First-principles data

r²SCAN gives Mg2TiPd3 (P4/mmm) an ε_2 at 3 eV excluding the intraband (Drude) term of 10 and an ε_2 at 5 eV excluding the intraband (Drude) term of 7.4.
r²SCAN gives NiSi3 (P21/m) an ε_2 at 3 eV excluding the intraband (Drude) term of 23 and an ε_2 at 5 eV excluding the intraband (Drude) term of 12.
r²SCAN predicts that CaCrIn5 (P4/mmm) has an ε_2 at 0.5 eV excluding the intraband (Drude) term of 67, an ε_2 at 0.75 eV excluding the intraband (Drude) term of 63, an ε_2 at 1 eV excluding the intraband (Drude) term of 56, an ε_2 at 1.25 eV excluding the intraband (Drude) term of 39, an ε_2 at 1.5 eV excluding the intraband (Drude) term of 31 and an ε_2 at 2 eV excluding the intraband (Drude) term of 24.
r2SCAN+rVV10 gives PdPt3Se8 (R-3m) an ε_2 at 0.5 eV excluding the intraband (Drude) term of 2.2, an ε_2 at 0.75 eV excluding the intraband (Drude) term of 2.4, an ε_2 at 1 eV excluding the intraband (Drude) term of 6.7, an ε_2 at 1.25 eV excluding the intraband (Drude) term of 10, an ε_2 at 1.5 eV excluding the intraband (Drude) term of 19 and an ε_2 at 2 eV excluding the intraband (Drude) term of 19.
r²SCAN predicts that Sc4O5 (I4/m) has an ε_2 at 0.5 eV excluding the intraband (Drude) term of 6.3, an ε_2 at 0.75 eV excluding the intraband (Drude) term of 1.6, an ε_2 at 1 eV excluding the intraband (Drude) term of 8.2, an ε_2 at 1.25 eV excluding the intraband (Drude) term of 9.7, an ε_2 at 1.5 eV excluding the intraband (Drude) term of 4.1 and an ε_2 at 2 eV excluding the intraband (Drude) term of 1.7.
r²SCAN gives Ba2Mg2Al15 (R-3m) an ε_2 at 0.5 eV excluding the intraband (Drude) term of 197, an ε_2 at 0.75 eV excluding the intraband (Drude) term of 105, an ε_2 at 1 eV excluding the intraband (Drude) term of 75, an ε_2 at 1.25 eV excluding the intraband (Drude) term of 53, an ε_2 at 1.5 eV excluding the intraband (Drude) term of 42 and an ε_2 at 2 eV excluding the intraband (Drude) term of 27.
r²SCAN predicts that Ta2Zn3Ge (P63/mmc) has an ε_2 at 3 eV excluding the intraband (Drude) term of 15 and an ε_2 at 5 eV excluding the intraband (Drude) term of 13.
r²SCAN predicts that Ca2PdGa10 (I4/mmm) has an ε_2 at 0.5 eV excluding the intraband (Drude) term of 63, an ε_2 at 0.75 eV excluding the intraband (Drude) term of 44, an ε_2 at 1 eV excluding the intraband (Drude) term of 26, an ε_2 at 1.25 eV excluding the intraband (Drude) term of 22, an ε_2 at 1.5 eV excluding the intraband (Drude) term of 20 and an ε_2 at 2 eV excluding the intraband (Drude) term of 30.
r²SCAN predicts that Cu2Ga3Al (P-4m2) has an ε_2 at 0.5 eV excluding the intraband (Drude) term of 81, an ε_2 at 0.75 eV excluding the intraband (Drude) term of 34, an ε_2 at 1 eV excluding the intraband (Drude) term of 16, an ε_2 at 1.25 eV excluding the intraband (Drude) term of 12, an ε_2 at 1.5 eV excluding the intraband (Drude) term of 9.9 and an ε_2 at 2 eV excluding the intraband (Drude) term of 14.
r²SCAN gives La3Mo2N6 (I4/mmm) an ε_2 at 3 eV excluding the intraband (Drude) term of 9.9 and an ε_2 at 5 eV excluding the intraband (Drude) term of 7.7.
r²SCAN gives HfTa5 (Cmmm) an ε_2 at 0.5 eV excluding the intraband (Drude) term of 105, an ε_2 at 0.75 eV excluding the intraband (Drude) term of 42, an ε_2 at 1 eV excluding the intraband (Drude) term of 28, an ε_2 at 1.25 eV excluding the intraband (Drude) term of 15, an ε_2 at 1.5 eV excluding the intraband (Drude) term of 10 and an ε_2 at 2 eV excluding the intraband (Drude) term of 6.6.
r²SCAN gives Ag2F3 (R-3c) an ε_2 at 0.5 eV excluding the intraband (Drude) term of 15, an ε_2 at 0.75 eV excluding the intraband (Drude) term of 4.0, an ε_2 at 1 eV excluding the intraband (Drude) term of 2.4, an ε_2 at 1.25 eV excluding the intraband (Drude) term of 0.75, an ε_2 at 1.5 eV excluding the intraband (Drude) term of 0.85 and an ε_2 at 2 eV excluding the intraband (Drude) term of 1.2.
r²SCAN predicts that Y2RuGa2 (C2/m) has an ε_2 at 0.5 eV excluding the intraband (Drude) term of 52, an ε_2 at 0.75 eV excluding the intraband (Drude) term of 45, an ε_2 at 1 eV excluding the intraband (Drude) term of 33, an ε_2 at 1.25 eV excluding the intraband (Drude) term of 28, an ε_2 at 1.5 eV excluding the intraband (Drude) term of 26 and an ε_2 at 2 eV excluding the intraband (Drude) term of 15.
r²SCAN gives Rh3PtSi2 (Pmc21) an ε_2 at 3 eV excluding the intraband (Drude) term of 13 and an ε_2 at 5 eV excluding the intraband (Drude) term of 8.2.
r²SCAN predicts that Y3Mg3CuAgAu (P-6) has an ε_2 at 3 eV excluding the intraband (Drude) term of 7.2 and an ε_2 at 5 eV excluding the intraband (Drude) term of 5.5.
r²SCAN gives MoFeNiPt (I-4m2) an ε_2 at 3 eV excluding the intraband (Drude) term of 29 and an ε_2 at 5 eV excluding the intraband (Drude) term of 7.5.
r²SCAN predicts that Y5Pd4In (P4/mmm) has an ε_2 at 3 eV excluding the intraband (Drude) term of 7.2 and an ε_2 at 5 eV excluding the intraband (Drude) term of 9.6.
r2SCAN+rVV10 gives SrLa2As3 (P-3m1) an ε_2 at 0.5 eV excluding the intraband (Drude) term of 36, an ε_2 at 0.75 eV excluding the intraband (Drude) term of 14, an ε_2 at 1 eV excluding the intraband (Drude) term of 5.7, an ε_2 at 1.25 eV excluding the intraband (Drude) term of 4.0, an ε_2 at 1.5 eV excluding the intraband (Drude) term of 5.5 and an ε_2 at 2 eV excluding the intraband (Drude) term of 4.9.
r²SCAN gives Y4PS3 (Cmmm) an ε_2 at 0.5 eV excluding the intraband (Drude) term of 58, an ε_2 at 0.75 eV excluding the intraband (Drude) term of 12, an ε_2 at 1 eV excluding the intraband (Drude) term of 4.4, an ε_2 at 1.25 eV excluding the intraband (Drude) term of 2.1, an ε_2 at 1.5 eV excluding the intraband (Drude) term of 1.4 and an ε_2 at 2 eV excluding the intraband (Drude) term of 0.96.
r²SCAN gives La4AuIn (P21/m) an ε_2 at 3 eV excluding the intraband (Drude) term of 8.6 and an ε_2 at 5 eV excluding the intraband (Drude) term of 5.5.
r²SCAN gives CaFe2P2 (I4/mmm) an ε_2 at 3 eV excluding the intraband (Drude) term of 9.6 and an ε_2 at 5 eV excluding the intraband (Drude) term of 8.9.
r²SCAN gives La2Pd4AgZn3 (P-4m2) an ε_2 at 0.5 eV excluding the intraband (Drude) term of 62, an ε_2 at 0.75 eV excluding the intraband (Drude) term of 65, an ε_2 at 1 eV excluding the intraband (Drude) term of 45, an ε_2 at 1.25 eV excluding the intraband (Drude) term of 26, an ε_2 at 1.5 eV excluding the intraband (Drude) term of 19 and an ε_2 at 2 eV excluding the intraband (Drude) term of 11.
r2SCAN+rVV10 predicts that AgCuGe2Te4 (Fmm2) has an ε_2 at 0.5 eV excluding the intraband (Drude) term of 6.8, an ε_2 at 0.75 eV excluding the intraband (Drude) term of 6.0, an ε_2 at 1 eV excluding the intraband (Drude) term of 7.2, an ε_2 at 1.25 eV excluding the intraband (Drude) term of 8.0, an ε_2 at 1.5 eV excluding the intraband (Drude) term of 7.4 and an ε_2 at 2 eV excluding the intraband (Drude) term of 6.1.
r2SCAN+rVV10 predicts that CoPtS4 (P2/m) has an ε_2 at 3 eV excluding the intraband (Drude) term of 16 and an ε_2 at 5 eV excluding the intraband (Drude) term of 6.1.
r²SCAN predicts that TiVCP (P63mc) has an ε_2 at 0.5 eV excluding the intraband (Drude) term of 64, an ε_2 at 0.75 eV excluding the intraband (Drude) term of 52, an ε_2 at 1 eV excluding the intraband (Drude) term of 43, an ε_2 at 1.25 eV excluding the intraband (Drude) term of 33, an ε_2 at 1.5 eV excluding the intraband (Drude) term of 26 and an ε_2 at 2 eV excluding the intraband (Drude) term of 21.
r²SCAN gives MgHfIr2 (P4/mmm) an ε_2 at 0.5 eV excluding the intraband (Drude) term of 67, an ε_2 at 0.75 eV excluding the intraband (Drude) term of 43, an ε_2 at 1 eV excluding the intraband (Drude) term of 36, an ε_2 at 1.25 eV excluding the intraband (Drude) term of 36, an ε_2 at 1.5 eV excluding the intraband (Drude) term of 34 and an ε_2 at 2 eV excluding the intraband (Drude) term of 24.
r²SCAN predicts that SrRhPdSn2 (P4/nmm) has an ε_2 at 0.5 eV excluding the intraband (Drude) term of 77, an ε_2 at 0.75 eV excluding the intraband (Drude) term of 57, an ε_2 at 1 eV excluding the intraband (Drude) term of 38, an ε_2 at 1.25 eV excluding the intraband (Drude) term of 21, an ε_2 at 1.5 eV excluding the intraband (Drude) term of 13 and an ε_2 at 2 eV excluding the intraband (Drude) term of 9.6.
r²SCAN predicts that Ag5S2F2 (C2/m) has an ε_2 at 3 eV excluding the intraband (Drude) term of 4.3 and an ε_2 at 5 eV excluding the intraband (Drude) term of 4.9.
r²SCAN predicts that Mg2GaAl2 (Cmmm) has an ε_2 at 3 eV excluding the intraband (Drude) term of 8.7 and an ε_2 at 5 eV excluding the intraband (Drude) term of 1.6.
r²SCAN gives SrCu2Si (R-3m) an ε_2 at 0.5 eV excluding the intraband (Drude) term of 4.8, an ε_2 at 0.75 eV excluding the intraband (Drude) term of 8.1, an ε_2 at 1 eV excluding the intraband (Drude) term of 15, an ε_2 at 1.25 eV excluding the intraband (Drude) term of 22, an ε_2 at 1.5 eV excluding the intraband (Drude) term of 15 and an ε_2 at 2 eV excluding the intraband (Drude) term of 15.
r²SCAN gives Ca2Ag2Al (C2/m) an ε_2 at 0.5 eV excluding the intraband (Drude) term of 94, an ε_2 at 0.75 eV excluding the intraband (Drude) term of 53, an ε_2 at 1 eV excluding the intraband (Drude) term of 33, an ε_2 at 1.25 eV excluding the intraband (Drude) term of 25, an ε_2 at 1.5 eV excluding the intraband (Drude) term of 19 and an ε_2 at 2 eV excluding the intraband (Drude) term of 11.
r²SCAN gives cubic trivanadium silicide an ε_2 at 0.5 eV excluding the intraband (Drude) term of 83, an ε_2 at 0.75 eV excluding the intraband (Drude) term of 41, an ε_2 at 1 eV excluding the intraband (Drude) term of 44, an ε_2 at 1.25 eV excluding the intraband (Drude) term of 45, an ε_2 at 1.5 eV excluding the intraband (Drude) term of 34 and an ε_2 at 2 eV excluding the intraband (Drude) term of 31.